Computed values

MnCo (space group P-6m2, no. 187) was studied in r2SCAN meta-GGA, where its unit cell volume equals 20.20 Å³ and its number of atoms in the cell equals 2.
TiSi5C6 (space group P3m1, no. 156) was studied in r2SCAN meta-GGA, where its unit cell volume (Z = 1) equals 129.4 Å³.
Within CHGNet 0.3.0 (machine-learned potential), MgCdSn4O6 (space group P3m1, no. 156) is found to have a unit cell volume of 219.6 Å³ and a number of formula units Z of 1.
ZrMoN2 (space group P-6, no. 174) was studied in DFT (PBEsol), where its unit cell volume (12 atoms) equals 137.8 Å³.
Within r2SCAN+D3(BJ), ZrSeS (space group P3m1, no. 156) is found to have a unit cell volume (Z = 2) of 146.3 Å³ and a volume per atom of 24.39 Å³.
AgHg2AlSe4 (space group I-42m) was studied in r2SCAN meta-GGA, where its unit cell volume (16 atoms) equals 432.1 Å³.
Within DFT-LDA, Ag3Cu3Al2 (space group Pm, no. 6) is found to have a unit cell volume of 109.6 Å³, a number of formula units Z of 1 and a volume per atom of 13.70 Å³.
InBi (space group Pm-3m) was studied in r2SCAN meta-GGA, where its unit cell volume equals 58.24 Å³, its number of formula units Z equals 1 and its volume per atom equals 29.12 Å³.
CaPdZn (space group Imma, no. 74) was studied in r2SCAN meta-GGA, where its unit cell volume (12 atoms) equals 226.1 Å³.
Within rMS-RPBEl, BaCu2As2 (space group P4/nmm, no. 129) is found to have a unit cell volume (Z = 2) of 198.5 Å³ and a volume per atom of 19.85 Å³.
Within DFT-LDA, PtSnS4 (space group C2/m) is found to have a unit cell volume (Z = 2) of 236.6 Å³.
Ga5B3N7Sb (space group P3m1) was studied in r2SCAN+rVV10, where its unit cell volume (16 atoms) equals 174.6 Å³ and its volume per atom equals 10.91 Å³.